Simulation summary

crystal; space group; case; theory; E_f [eV per atom]
RbScCr2O8; Pnma; -; r²SCAN; -2.37
Ge0.633Hg0.367Te; R3m; chemically disordered alloy; r2SCAN+rVV10; -0.05